Q: What does HSE06+D3 give for In3AgAs2Se2 (P-4m2)?
A: The cell volume V is 217.1 Å³ and the number of atoms in the cell is 8.

Task: estimate the LDA result for IrSiGe (Pmn21).
Answer: conventional cell volume (6 atoms) 96.08 Å³

Task: estimate the PBEsol+D3(BJ) result for Al3InPSb3 (R3m).
Answer: cell volume (hexagonal axes) 658.4 Å³, number of formula units Z 3 and volume per atom 27.43 Å³

Task: estimate the GGA-PBEsol result for pyrochlore Sc2Si2O7.
Answer: unit cell volume 802.1 Å³, number of formula units Z 8 and volume per atom 9.115 Å³

Q: What does PET-OMat-S (machine-learned potential) give for intermetallic AuCdGa2 (Cmcm)?
A: The cell volume V is 322.8 Å³ and the number of atoms in the cell is 16.

Q: What does r²SCAN+rVV10 give for EuAt2 (P-3m1)?
A: The volume of the unit cell is 138.7 Å³ and the number of formula units Z is 1.

Q: What does PET-OMat-S (machine-learned potential) give for Mg2SiO4 (I-42d)?
A: The volume of the conventional unit cell is 325.6 Å³ and the number of formula units Z is 4.

Task: estimate the PET-OMAD-S (machine-learned potential) result for GaAl2NAs2 (Imm2).
Answer: unit cell volume 217.2 Å³, number of atoms in the cell 12 and volume per atom 18.10 Å³

Q: What does GGA-PBEsol give for the strontium tantalum vanadium oxide Sr3TaVO8 (R3m)?
A: The unit cell volume (hexagonal axes, 39 atoms) is 572.6 Å³ and the volume per atom is 14.68 Å³.

Task: estimate the r²SCAN+rVV10 result for the rubidium tungsten telluride RbW3Te3 (P63/m).
Answer: unit cell volume (Z = 2) 388.5 Å³

Q: What does rVV10 give for Heusler InAg2Li?
A: The unit cell volume (Z = 4) is 297.8 Å³ and the volume per atom is 18.61 Å³.

Task: estimate the PET-OMAD-S (machine-learned potential) result for HfNb2Si2 (P4/mbm).
Answer: unit-cell volume 161.6 Å³ and number of formula units Z 2